crystal; symmetry; system; theory; result
Ti₄MnRu₃; P4/mmm, tetragonal; -; DFT (r2SCAN); "real part of the relative permittivity at 633 nm 14; optical dielectric constant (imaginary part, 633 nm) 31"
Hf5O2; C2/c; -; DFT (r2SCAN); maximum ρλ over the transport axes 55.5 ×10⁻¹⁶ Ω m²
BaGe2As2; P42mc; temperature: 300, bands: hse06, carriers: holes, doping: 19; strained cells' levels (r2SCAN, without spin-orbit coupling); valence-band deformation potential 0.4 eV
HfNiIr₂; P4/mmm, tetragonal; -; DFT (r2SCAN); "shear modulus μ 139 GPa; Young's modulus (Y) 355 GPa; negative ratio of transverse to axial strain 0.27; D_calc 17.8 g cm⁻³; K 262 GPa; AU 0.42"
Cu₂ScInO₄; P3̄m1, trigonal; at 600 K; DFT (r2SCAN); "intragranular κ_lat along the a axis (grain size 100 nm) 5.7 W m⁻¹ K⁻¹; b-axis lattice thermal conductivity of a single 100 nm grain 5.7 W m⁻¹ K⁻¹; phonon thermal conductivity in the c direction inside one 100 nm grain 7.3 W m⁻¹ K⁻¹"
Pt₂CuZn₈; Immm, orthorhombic; -; DFT (r2SCAN); bulk modulus B 119 GPa
MnFe₃Al₂(110); Cmmm, orthorhombic; top layer a half-occupied layer of Fe, then Al, Fe and Mn; DFT (r2SCAN); "sphere-integrated magnetic moment of the topmost iron atoms 2.80 Bohr magnetons; sphere-integrated magnetic moment of the topmost manganese atoms 3.58 Bohr magnetons"
ScCrRh₆; P4/mmm, tetragonal; -; DFT (r2SCAN); "electric field gradient Vzz at Sc 0.12 ×10²¹ V/m²; asymmetry parameter of the electric field gradient at Sc 0.00; magnitude of the Sc quadrupole coupling constant 0.656 MHz; frequency of the uppermost Sc NQR line 0.141 MHz; electric field gradient Vzz at Cr 0.69 ×10²¹ V/m²; asymmetry parameter of the electric field gradient at Cr 0.00"
Be₃HgS₄; P4̄3m, cubic; on the lattice of Be3HgSe4; DFT-PBEsol; bulk modulus B 41 GPa
C₁₀H₁₂S₄; P1̄, triclinic; -; r2SCAN+rVV10; "hole eff. mass (16° from bc-plane normal) 0.75 m_0; hole effective mass mh* at 22° from the (001) normal 2.0 m_0; hole mass mh at 13° off the b-axis 4.8 m_0"
InGa₂Al₃Sb₆; P3m1, trigonal; +1% biaxial strain in the (11-20) plane; DFT (r2SCAN); "E_strained − E_unstrained 2.096 meV per atom; ⟨σ∥⟩ (tension positive) 1.099 GPa"
InHfNbO6; P-31c; -; hybrid DFT (HSE06); theoretical band gap Eg 4.2 eV